MgRhSi [Pnma, #62] by r2SCAN meta-GGA → bulk elastic modulus 138 GPa
Sc<sub>4</sub>Ga<sub>3</sub>N<sub>7</sub> [Immm, #71] by PET-OMat-S+D3(BJ) (machine-learned potential) → min. optical phonon freq. at Γ (imag. as negative) -78.56 cm-1
Cu2MnSiSe4 [Pmn21], (010) surface by r2SCAN meta-GGA → surface energy 0.20 J m-2
Ba<sub>4</sub>SrAg [P2<sub>1</sub>/m, #11] by r2SCAN meta-GGA → net magnetization 0.14 μB/atom
monoclinic Y<sub>4</sub>Al<sub>2</sub>O<sub>9</sub>, Mg<sub>Al</sub> defect, Wyckoff site 4e at 0.35, 0.68, 0.89, growth conditions giving the lowest defect formation energy by r2SCAN with HSE06 band edges → formation energy with the Fermi level at midgap 0.44 eV
Ta6NbW2 [C2/m] by r2SCAN meta-GGA → mean atomic volume 17.5 Å³ per atom
Na<sub>3</sub>CeY<sub>2</sub>S<sub>6</sub> [C2/m, #12] by HSE06 hybrid DFT → computed minimum direct energy gap 2.91 eV
Au2InGaO4 [Pnnm] by B1WC (remark: doubtful) → computed energy gap 1.00 eV
Hf<sub>4</sub>SiN<sub>2</sub> [Cmcm, #63], neutral Hf<sub>i</sub> defect, 42-atom simulation cell, with respect to the elemental phases by r2SCAN+SOC (remark: doubtful: it includes the strain energy of another functional's geometry) → defect formation energy 7.77 eV
SrY(BO<sub>3</sub>)<sub>2</sub> [R-3, #148] by r2SCAN meta-GGA → bare intraband plasma frequency ħω_p 1.00 eV, minimum unscreened plasma energy over polarizations 0.57 eV, first (lowest) plasmon energy 0.61 eV, transparency window width above the plasmon energy 0.18 eV, solar absorptance of an opaque sample 89 %, daylight transmittance of a 10 nm film 95 %
C<sub>14</sub>H<sub>15</sub>BrO<sub>3</sub> [P2<sub>1</sub>, #4] by r2SCAN+rVV10 → formation energy relative to the convex hull 184 meV/atom, energy of cohesion 4.86 eV atom⁻¹, crystallographic density D<sub>x</sub> 1.64 g/cm3
tetragonal ZnSnP<sub>2</sub>(110) with a tetragonal InGaP<sub>2</sub>(112) [zincblende (110)] overlayer, coincidence cell 3 by r2SCAN+rVV10 → work of separation W<sub>sep</sub> 1.85 J m-2, shortest interatomic distance across the interface 2.35 angstrom, dipole at the interface -0.08 eV
SrTeO<sub>4</sub> [P2/c, #13] by r2SCAN meta-GGA → formation energy from the elements -1.89 eV atom⁻¹
RuRh<sub>2</sub>Pt [I-4m2, #119] by r2SCAN meta-GGA → CIELAB lightness L* 91, a* 0.00, color parameter b* 1, chroma in the CIE L*a*b* colour space 1
Hf<sub>6</sub>PtBi<sub>2</sub> [P-62m, #189] by r2SCAN meta-GGA → plasma frequency ω<sub>p</sub> 3.39 eV, RMS Fermi velocity 4.41 ×10⁵ m/s, bulk resistivity × electron mean free path 19.1 ×10⁻¹⁶ Ω m², minimum plasma frequency 1.54 eV, maximum Drude plasma frequency 5.46 eV, ρ × λ (best axis) 7.43 ×10⁻¹⁶ Ω m²
VIrGe [F-43m, #216] by r2SCAN meta-GGA (remark: signs depend on the cell's orientation) → d<sub>14</sub> (SHG) 115 pm/V